PdPtCu2 (Cmmm) by r²SCAN → calculated E$_{g}$ (with SOC) 0.00 eV
Bi1 Ga2 In1 S6 (C2/c, #15) by r²SCAN → root-mean-square displacement of Bi along one axis at 298 K 0.114 Å, root-mean-square displacement of In along one axis at 298 K 0.119 Å, root-mean-square displacement of Ga along one axis at 298 K 0.100 Å, root-mean-square displacement of S along one axis at 298 K 0.118 Å
La2O3 (R-3c), electrons by HSE06 + SOC → thermopower at 600 K for a doping level of 1e+18 cm⁻³ -517 uV/K, thermopower at 600 K for a doping level of 1e+19 cm⁻³ -322 uV/K, thermopower at 600 K for a doping level of 1e+20 cm⁻³ -149 uV/K, thermopower at 600 K for a doping level of 1e+21 cm⁻³ -91 uV/K
MoTe2 (P-6m2), interstitial H, in the growth that favours it most by r2SCAN+rVV10 with HSE06 band edges → defect formation energy at mid-gap 1.13 eV
Ga1 S1 Se1 Tl1 (P6$_{3}$mc, #186) by r2SCAN+D3(BJ) (remark: doubtful) → unit cell dimension c 16.26 Å
Au1 Ba5 In4 (P4/mmm, #123) by r²SCAN → Ba 5p orbital occupancy per atom 6.0, DOS-weighted average of E − E$_{F}$ over occupied Ba 5p states -14.09 eV, Au 5d orbital occupancy per atom 9.9, DOS-weighted average of E − E$_{F}$ over occupied Au 5d states -4.32 eV, In 5s orbital occupancy per atom 1.7, DOS-weighted average of E − E$_{F}$ over occupied In 5s states -5.01 eV
Rb2KAsO4 (I-42m) by r²SCAN → DOS effective mass m$_{d}$* of the conduction band 0.45 mₑ, effective density of states in the conduction band at room temperature 7.6e+18 cm⁻³, gap to the next-higher conduction band 2.91 eV, m$_{h}$* 3.6 mₑ, hole DOS effective mass 8.1 mₑ, N$_{v}$ at room temperature 5.8e+20 cm⁻³
bismuth tungstate (C2/m, #12) by DD-RSH-CAM with spin-orbit coupling → calculated smallest vertical gap relative to the band gap E$_{g}$, both from DD-RSH-CAM 0.18 eV
Bi1 Mg1 O5 V1(10$\bar{2}$) surface (P2$_{1}$/c, #14), terminated by O over BiO, O, V, Mg and O, from the bulk band edges by r²SCAN → CBM depth below vacuum 3.85 eV
Al1 Sc1 Zr1 (P4/nmm, #129) by r²SCAN → elastic constant C$_{11}$ 144 GPa, elastic constant C$_{12}$ 33.6 GPa, elastic constant C$_{13}$ 73.0 GPa, elastic constant C$_{33}$ 123 GPa, elastic constant C$_{44}$ 71.9 GPa, elastic constant C$_{66}$ 43.8 GPa
NiCmO$_{3}$ (Pnma, #62) by r2SCAN+U → Ni 3d contribution to N(E$_{F}$) in states per eV per Ni atom 0.17, Cm-6d N(E$_{F}$) in states per eV per Cm atom 0.019, Cm-5f N(E$_{F}$) in states per eV per Cm atom 0.34, O 2p contribution to N(E$_{F}$) in states per eV per O atom 0.23
Cl2 Cs1 Cu1 (R$\bar{3}$m, #166) by r2SCAN+rVV10 shifted to the HSE06 gap → photon energy at which the direct absorption coefficient reaches 1 μm⁻¹ 5.53 eV, calculated absorption onset relative to the band gap 0.66 eV, photon energy at which the direct absorption coefficient reaches 10 μm⁻¹ 5.87 eV, 589 nm absorption coefficient due to k-conserving transitions 0.00 per μm, maximum theoretical PV efficiency for a 0.5-micrometer-thick absorber (direct absorption only) 0.0 %
non-crystalline 67SiO$_{2}$-24.9ZrO$_{2}$-8.1B$_{2}$O$_{3}$ (mol%) by r2SCAN+rVV10 (remark: a learned potential made the glass; the cells have voids) → speed of sound (longitudinal) 5.17 km s⁻¹, transverse sound velocity 3.05 km s⁻¹
Gd1 Ge2 Pt2 (P4/nmm, #129) by r²SCAN → calculated density 12.4 g/cm3
perovskite lanthanum tungsten nitride by r²SCAN → mean Bader effective charge Q$_{B}$ of La 2.01 e, mean Bader effective charge Q$_{B}$ of W 2.58 e, mean Bader effective charge Q$_{B}$ of N -1.53 e
double perovskite NaLa$_{2}$TaO$_{6}$ by first-order quasi-harmonic phonons in HSE06 (with r2SCAN's k-mesh correction) → quasi-harmonic atomic volume at room temperature (HSE06) 14.12 Å^3/atom, fraction of the positive expansion contribution compensated by NTE modes (mode Grüneisen parameter γ$_{i}$ < 0) at room temperature, calculated with HSE06 0.00 %
Ga1 Ir1 Rh1 Zr1 (I$\bar{4}$m2, #119) by r²SCAN → imaginary part of the interband dielectric function at 3 eV 19, imaginary part of the interband dielectric function at 5 eV 15
Y3O4Br (Cmcm), Mg on Y's site, site 4c at 0 0.38 0.25 by r2SCAN with HSE06 band edges → ZPL (e⁻ capture at q = 0) 4.64 eV, Franck-Condon shift d$_{FC}$ for capture of an electron by a center of charge 0 1.20 eV, ⟨ħω⟩ (e⁻ capture, initial q = 0) 41 meV, HR factor S, lower limit (e⁻ capture, charge state 0) 29.0, classical barrier for nonradiative electron capture in the 0 charge state 2.47 eV, luminescence band maximum for radiative capture of an electron by the defect with charge 0 3.44 eV
Cu1 Ga1 Mg3 Rh1 Y3 (P$\bar{6}$, #174) by r²SCAN → N(E$_{F}$) 0.73 per eV per atom
Cu3 Po2 Se2 Ta1 (Cmm2, #35) by r2SCAN+rVV10 → calculated smallest same-k valence-to-conduction gap with SOC 1.39 eV
Sr6AgIn (I4/mmm), +1.5% uniaxial strain along [110] by r²SCAN → unit cell dimension a 5.836 Å, unit cell dimension c 20.64 Å, calculated density 3.536 g/cm3, avg. NN distance r$_{NN}$ 3.620 Å, distance from silver to the closest atom in its first coordination shell 3.464 Å, longest Ag–X distance (X = first-shell neighbor) 3.464 Å
Zr2Pd2GaSb (I-42d) by r²SCAN → root-mean-square displacement of Zr along one axis at 0 K 0.035 Å, root-mean-square displacement of Pd along one axis at 0 K 0.035 Å, root-mean-square displacement of Ga along one axis at 0 K 0.041 Å, root-mean-square displacement of Sb along one axis at 0 K 0.033 Å
Ag1 Ca5 Zn2 (I4/mcm, #140) by r²SCAN → Drude plasma energy ħΩ_p 3.08 eV, rms electron group velocity at E$_{F}$ 3.70 ×10⁵ m/s, electrical resistivity times electron MFP 20.6 ×10⁻¹⁶ Ω m², smallest intraband plasma frequency 2.90 eV, ω$_{p}$,max 3.17 eV, figure of merit ρλ along the optimal transport axis 19.9 ×10⁻¹⁶ Ω m²
Au1 In2 Sr1 (Cmcm, #63) by r²SCAN → maximum ρλ over the transport axes 28.7 ×10⁻¹⁶ Ω m²
monoclinic Bi$_{2}$Se$_{3}$O$_{10}$(110)/orthorhombic Sr$_{3}$As$_{4}$(010) interface by r2SCAN+rVV10 → W$_{sep}$ 0.68 J m⁻², minimum interfacial distance 2.42 Å, interface dipole potential 0.49 eV
O12 Ti1 V7 (P1, #1) by r2SCAN+U → elastic constant C$_{11}$ 324 GPa, elastic constant C$_{12}$ 168 GPa, elastic constant C$_{13}$ 144 GPa, elastic constant C$_{22}$ 362 GPa, elastic constant C$_{23}$ 144 GPa, elastic constant C$_{33}$ 356 GPa
La2IrPd3Ge4 (P4mm) by r²SCAN → elastic constant C$_{11}$ 187 GPa, elastic constant C$_{12}$ 73.0 GPa, elastic constant C$_{13}$ 114 GPa, elastic constant C$_{33}$ 167 GPa, elastic constant C$_{44}$ 49.0 GPa, elastic constant C$_{66}$ 22.3 GPa
Ba2 Si6 Sr1 (P6/mmm, #191) by r²SCAN → N(E$_{F}$) 0.57 per eV per atom
Lu2 Se4 Zn1 (Fd$\bar{3}$m, #227) by HSE06 → calculated minimum direct energy gap 1.08 eV, calculated E$_{g}$ (with SOC) 0.91 eV, calculated smallest same-k valence-to-conduction gap with SOC 0.91 eV
sillimanite-type lithium zinc fluorosulfate by r²SCAN → distance to the convex hull 0.0 meV atom⁻¹, cohesive energy 4.26 eV per atom, calculated density 3.59 g/cm3
As1 Cs1 Na2 (Pmmn, #59) by r²SCAN → unit cell dimension a 5.093 Å, unit-cell parameter b 7.127 Å, unit cell dimension c 7.489 Å
Ag1 Cs2 F6 Y1 (Fm$\bar{3}$m, #225) by r²SCAN → Cs-site V$_{zz}$ 0.00 ×10²¹ V/m², Ag-site V$_{zz}$ 0.00 ×10²¹ V/m², Y-site V$_{zz}$ 0.00 ×10²¹ V/m², F-site V$_{zz}$ 2.53 ×10²¹ V/m², F quadrupolar asymmetry parameter η$_{Q}$ 0.00